formula & space group & case & theory & remark & result \\
\hline
neptunium silicide NpSi & P2_1/m & +4.5% biaxial strain in the (100) plane, other dimensions held & LDA & - & DOS within ~0.4 eV of E_F 2.519 states/eV per atom; largest atomic spin magnetic moment 3.273 μB \\
La2IrRh2Hg intermetallic & C2/m & - & optB88-vdW & - & DOS within ~0.4 eV of E_F 0.672 states/eV per atom \\
diindium selenide & Pnnm & - & HSE06 & - & DOS within ~0.4 eV of E_F 0.250 states/eV per atom \\
CMo2 & P-3m1 & - & HSE06 & - & DOS within ~0.4 eV of E_F 0.395 states/eV per atom \\
In3Au6BiSb2 & P1 & - & HSE06 & - & DOS within ~0.4 eV of E_F 0.325 states/eV per atom; energy of mixing ΔE_mix (reference states: InAu2Sb and InAu2Bi, both in space group Pm) 2.298 meV/atom \\
Ca2PtRhSi2 & P21/m & - & TM & - & DOS within ~0.4 eV of E_F 0.553 states/eV per atom \\
palladium silver gold selenide PdAgAuSe & C2/m & 2 + 2 superlattice & SCAN+rVV10 & - & DOS within ~0.4 eV of E_F 0.280 states/eV per atom \\
VMo3Ge5Si3 & Pm & neutral Vac_Si (next to 2 Ge, 2 Mo and 2 V), 24-atom cell & r²SCAN & - & DOS within ~0.4 eV of E_F 0.460 states/eV per atom \\
yttrium zirconium nitride YZrN2 & R-3m & Hf_Zr, 1 in 7 & r2SCAN+SOC & - & DOS within ~0.4 eV of E_F 0.215 states/eV per atom \\
Rh4CuAl3 intermetallic & R-3m & - & PBEsol & - & DOS within ~0.4 eV of E_F 0.379 states/eV per atom \\
Ti3NbRu intermetallic & R3m & - & HSE06 & - & DOS within ~0.4 eV of E_F 0.713 states/eV per atom; VRH shear modulus G 81.40 GPa; Young's modulus (Voigt–Reuss–Hill average) 209.8 GPa; ω_max(Γ) of the simulation cell 272.4 cm-1; energy of mixing ΔE_mix (reference states: Ti4Ru and Nb4Ru, both in space group R-3m) 18.05 meV/atom; Poisson's ratio (Hill) 0.289 \\
IrRh2Pt12 intermetallic & I4/m & - & r²SCAN & - & DOS within ~0.4 eV of E_F 1.485 states/eV per atom \\
LaScGa2 & P4/mmm & Hf substituting for La, 1 in 8 & HSE06 & - & DOS within ~0.4 eV of E_F 0.447 states/eV per atom \\
Mo2IrRh5 intermetallic & Amm2 & neutral V_Rh (site 3 of 3), 32-atom cell & HISS & - & DOS within ~0.4 eV of E_F 0.537 states/eV per atom \\
ScGaCo2 intermetallic & I4/mmm & - & HISS & - & DOS within ~0.4 eV of E_F 0.146 states/eV per atom \\
Pt3Cu16Au2Zn3 intermetallic & P1 & middle pair & rev-vdW-DF2 & - & DOS within ~0.4 eV of E_F 0.350 states/eV per atom \\
Ni2ZnAl2 intermetallic & P4/mbm & - & HSE06 & - & DOS within ~0.4 eV of E_F 0.159 states/eV per atom; VRH shear modulus G 80.77 GPa; Young's modulus (Voigt–Reuss–Hill average) 203.3 GPa; C11 245.0 GPa; C12 86.80 GPa; C13 98.13 GPa \\
calcium chromium nitride Ca3CrN3 & Cmcm & - & r²SCAN & - & DOS within ~0.4 eV of E_F 0.206 states/eV per atom; near-E_F spin polarization 59.64 %; largest atomic spin magnetic moment 0.886 μB \\
Ti4MoAl3 intermetallic & P4/mmm & neutral Al_Mo, 32-atom cell & r2SCAN+D3(BJ)-ATM & - & DOS within ~0.4 eV of E_F 0.776 states/eV per atom \\
Mn2FeCoHfZrSi4 & P2 & - & r²SCAN & - & DOS within ~0.4 eV of E_F 0.512 states/eV per atom; near-E_F spin polarization 4.34 %; ω_max(Γ) of the simulation cell 510.2 cm-1; largest atomic spin magnetic moment 2.943 μB; energy of mixing ΔE_mix (reference states: Mn2Fe2HfZrSi4 and Mn2Co2HfZrSi4, both in space group C222) -34.35 meV/atom \\
Sc4Te2SeS & R3m & 1 + 1 superlattice & PBEsol & - & DOS within ~0.4 eV of E_F 0.396 states/eV per atom \\
In5GaN4As2 & P1 & - & LDA & - & DOS within ~0.4 eV of E_F 0.079 states/eV per atom \\
C14 NbCo2 & - & Ta_Nb, 1 in 12 & PBEsol & - & DOS within ~0.4 eV of E_F 1.464 states/eV per atom; near-E_F spin polarization -5.17 %; net spin magnetic moment per cell 7.003 μB; largest atomic spin magnetic moment 0.445 μB \\
SnSi3C & Cm & - & TM & - & DOS within ~0.4 eV of E_F 0.166 states/eV per atom \\
Sc4Ag2CuAl intermetallic & R-3m & Zn_Ag, 1 in 8 & HSE06 & - & DOS within ~0.4 eV of E_F 0.543 states/eV per atom \\
hexagonal zirconium(II) oxide & - & Sc_Zr (6-fold site), 16.7% Sc & r2SCAN+rVV10 & - & DOS within ~0.4 eV of E_F 0.296 states/eV per atom \\
rhombohedral elemental antimony & R-3m & Au_Sb, 6.25% Au & PBEsol & - & DOS within ~0.4 eV of E_F 0.464 states/eV per atom \\
Zr2Ni2GeSb & I-42d & - & HISS & - & DOS within ~0.4 eV of E_F 0.282 states/eV per atom \\
zirconium titanium boride ZrTi3B2 & Cm & - & PBEsol & - & DOS within ~0.4 eV of E_F 0.847 states/eV per atom; VRH shear modulus G 89.14 GPa; Young's modulus (Voigt–Reuss–Hill average) 223.0 GPa; ω_max(Γ) of the simulation cell 738.5 cm-1; energy of mixing ΔE_mix (reference states: Zr2B and Ti2B, both in space group C2/m) 42.88 meV/atom; Poisson's ratio (Hill) 0.251 \\
La4SnSbSe2 & P2/m & - & PBEsol & doubtful & DOS within ~0.4 eV of E_F 0.396 states/eV per atom \\
Hf3TaS2Te5Se & Pm & - & HSE12s & - & DOS within ~0.4 eV of E_F 0.301 states/eV per atom \\
NiCu2Al2 & R3m & neutral Al vacancy (next to 6 Al and 6 Cu), 35-atom cell & EV93 & - & DOS within ~0.4 eV of E_F 0.479 states/eV per atom \\